Simulation summary

C8H8CoN4O2S2 [P21/c], (001) surface, ending in HO over H, from the bulk band edges by HSE06 => surface ionisation energy 6.56 eV
Ca$_{3}$Y$_{2}$UAs$_{6}$ [C2/m] by r2SCAN shifted to the HSE06 gap+SOC => calculated E$_{onset}$ − E$_{g}$ 0.04 eV, direct absorption onset at α = 10 μm⁻¹ 1.64 eV, direct optical absorption coefficient α at λ = 589 nm 32 per μm, ideal PCE at 0.5 μm absorber thickness (direct transitions only) 31.8 %
amorphous Zr$_{67}$N$_{33}$ by r²SCAN (remark: a learned potential made the glass; some cells are partly ordered) => density 6.50 g/cm³
Cu$_{3}$NbSe$_{4}$ (100) (P$\bar{4}$3m) with an Al (100) (Fm$\bar{3}$m) overlayer by r2SCAN+rVV10 => shortest distance across the interface 2.52 Å
Cu2HgSiS4 [Pmn21], S vacancy, site 2a at 0 0.36 0.09, in the growth that favours it most by r2SCAN with HSE06 band edges => defect formation energy of the 0 charge state for E$_{F}$ at the valence band edge 1.33 eV, defect formation energy of the -1 charge state for E$_{F}$ at the valence band edge 2.85 eV, defect formation energy of the -2 charge state for E$_{F}$ at the valence band edge 4.69 eV
Ba$_{2}$LaTaO$_{6}$ [C2/m] by r²SCAN => mean atoms-in-molecules (AIM) charge on Ba 1.58 e, mean atoms-in-molecules (AIM) charge on La 2.10 e, mean atoms-in-molecules (AIM) charge on Ta 3.00 e, mean atoms-in-molecules (AIM) charge on O -1.38 e
ordered Hg$_{0.25}$Zn$_{0.75}$Se [R3m] by HSE06 (remark: without LO-TO splitting) => highest Γ-point phonon frequency 233 cm-1
InGaZnO$_{4}$ [P2/m], aluminum–vacancy defect pair (Al$_{\mathrm{Zn}}$–Vac$_{\mathrm{Ga}}$), modeled as an ordered alloy by PBE0 (remark: Al_Zn–v_Ga(-2) can rearrange into a lower defect; Al_Zn–v_Ga can rearrange into a lower defect) => metastable (-/2-) level relative to the valence band maximum 1.78 eV
Cr$_{4}$MnAl [P4/mmm] by r²SCAN => saturation magnetisation μ_0M_s 0.57 T, spin polarisation P(E$_{F}$) 47 %
TlAgBe$_{2}$Cl$_{6}$ [C2/c] by r²SCAN => energy above the convex hull 24 meV atom⁻¹, energy of cohesion 3.39 eV per atom, density 3.89 g/cm³, spin-orbit-corrected formation energy per atom -1.333 eV per atom
BaEuSiS$_{4}$ [P2$_{1}$/m] by r2SCAN+rVV10 => energy above the convex hull 0.0 meV atom⁻¹, energy of cohesion 4.98 eV per atom, density 4.24 g/cm³
K2Pb(SO4)2 [R-3m], Bi on Pb's site by r2SCAN with HSE06 band edges (remark: further charges may be stable) => unpaired electron count at charge +1 0.00, unpaired electron count at charge 0 1, unpaired electron count at charge -1 2
BiTeI [P2$_{1}$/m], praseodymium on the bismuth site (Pr$_{\mathrm{Bi}}$), reservoirs: phases into which the host would decompose by r2SCAN+rVV10 with HSE06 band edges => defect formation energy of the 0 charge state for E$_{F}$ at the valence band edge 0.72 eV
Sn$_{2}$GeAsP$_{2}$ [Fmm2] by r²SCAN => real part ε$_{1}$ of the complex permittivity for 633 nm light 7.8, imaginary part of the dielectric function at 633 nm 19
Ba$_{2}$SrGa$_{2}$As$_{4}$ [C2/m], electrons as charge carriers by r2SCAN+SOC (remark: The undoped crystal's own electrons and holes change the coefficient by 10 μV/K or more up to 10¹⁸ per cm³ at 300 K, up to 10¹⁹ at 600 K and up to 10²⁰ at 900 K, and the second set's often at heavier doping and lower temperature too. Those values hang on the gap, and on giving electrons and holes the same relaxation time. r2SCAN usually makes a gap too narrow. HSE06 gives these bands a gap of 0.44 eV) => thermopower S with 1e+18 carriers/cm³ at 900 K -78 μV K⁻¹, thermopower S with 1e+19 carriers/cm³ at 900 K -95 μV K⁻¹, thermopower S with 1e+20 carriers/cm³ at 900 K -163 μV K⁻¹, thermopower S with 1e+21 carriers/cm³ at 900 K -37 μV K⁻¹
Fe$_{6}$CoPt [Pm$\bar{3}$], double counting: fixed, bands: r2scan, kelvin: 600 by r2SCAN+DMFT at 600 K with a fixed double counting => smaller of the magnetic-ion shares of the valence and conduction band edge states in DMFT, taken as 0 when no gap exists or a wide band sets it 0.00 %, mean long-time local moment on iron in dynamical mean-field theory 1.96 Bohr magnetons
SrTiO$_{3}$ [R$\bar{3}$c], nitrogen on the oxygen site (N$_{\mathrm{O}}$) by HSE06 (remark: further charges may be stable; By its imaginary polar vibration the perfect crystal would distort at 0 K, and these numbers are for the undistorted form) => (3+/2+) level relative to the valence band maximum 1.10 eV, (3+/2+) level's depth below the conduction band minimum 2.30 eV, (2+/-) level relative to the valence band maximum 1.60 eV, (2+/-) level's depth below the conduction band minimum 1.80 eV
ZnCrO$_{4}$ [Cmcm] by r²SCAN => density 4.21 g/cm³, energy relative to competing phases -44 meV atom⁻¹, energy of cohesion 4.49 eV per atom
Na$_{4}$SrCl$_{6}$ [Cmcm] by r²SCAN => enthalpy of formation -2.29 eV per atom
amorphous W$_{25}$O$_{75}$, interstitial titanium (Ti$_{\mathrm{i}}$), average over sites by r²SCAN (remark: the same calculation in HSE06 failed its lab check; a learned potential made the glass) => (4+/3+) level relative to the valence band maximum 2.20 eV
Zr$_{2}$MnCoIr$_{2}$Al$_{2}$ [P$\bar{4}$m2] by r²SCAN => elastic constant C$_{11}$ 281 GPa, elastic constant C$_{12}$ 87.3 GPa, elastic constant C$_{13}$ 143 GPa, elastic constant C$_{33}$ 216 GPa, elastic constant C$_{44}$ 101 GPa, elastic constant C$_{66}$ 51.5 GPa
Y5Ir2O12 [C2/m], (001) surface, ending in YO2 over 2 O and, on the other side, ending in Y over 2 O by r²SCAN => mean specific surface energy 1.30 J/m², directionally averaged mean tensile surface stress f 0.1 N/m
scottyite (BaCu$_{2}$Si$_{2}$O$_{7}$) by r²SCAN => d$_{NN}$(Si–O) 1.61 Å, d$_{NN}$(Cu–O) 1.91 Å, d$_{NN}$(Ba–O) 2.72 Å
C$_{36}$H$_{16}$F$_{10}$O$_{2}$ [P$\bar{1}$] by r2SCAN+rVV10 shifted to the HSE06 gap => static index of refraction (electronic only) 2.02, high-frequency dielectric constant ε$_{∞}$ 4.06, n at 589 nm 2.45, optical anisotropy Δn in the long-wavelength limit 0.998, double refraction for 589 nm light 1.861, direct absorption onset at α = 1 μm⁻¹ 2.43 eV
Nb2Pd [I4/mcm], -2.4% biaxial strain in the (001) plane, other dimensions held by HSE06 => lowest zone-center optical phonon frequency (negative if imaginary) 78.05 cm-1
In$_{4}$AsSe$_{3}$ [I4/mmm] by r2SCAN+rVV10 => G-modulus 27.8 GPa, E 73.2 GPa, Poisson ratio (ν) 0.31, density 6.66 g/cm³, bulk modulus 65.6 GPa, universal anisotropy index (5G_V/G$_{R}$ + K$_{V}$/K$_{R}$ − 6) 0.18
Na$_{4}$CrO$_{5}$ [I4] by r2SCAN+U => G-modulus 33 GPa, E 82 GPa
ZrPd$_{2}$ [I4/mmm] by r²SCAN => net magnetization 0.00 Bohr magnetons per atom
HfN0.5C0.5 [Fm-3m], random alloy by r²SCAN => average hafnium–nitrogen nearest-neighbour (NN) separation 2.31 Å, average hafnium–carbon nearest-neighbour (NN) separation 2.28 Å
CsCaSbI$_{6}$ [P312] by r2SCAN+rVV10 => mean atoms-in-molecules (AIM) charge on Cs 0.84 e, mean atoms-in-molecules (AIM) charge on Ca 1.52 e, mean atoms-in-molecules (AIM) charge on Sb 1.10 e, mean atoms-in-molecules (AIM) charge on I -0.58 e
Mg$_{6}$Ge$_{2}$Si [Immm] by r2SCAN+rVV10 => elongation of the Wulff shape 1, ECS flatness 1, proportion of the equilibrium particle surface occupied by the dominant facet type 50 %, Wulff-averaged surface energy 0.77 J/m², formation energy ΔE$_{f}$ for a 5 nm crystallite -0.160 eV per atom, equilibrium morphology sphericity 0.846
NaDyS$_{2}$ [R$\bar{3}$m] by HSE06 => high-frequency dielectric constant ε$_{∞}$ 4.66, refr. index 2.16, birefringence 0.245, normal-incidence reflectance below the band gap 0.135, electronic polarizability α$_{e}$ 11.8 Å³ per formula unit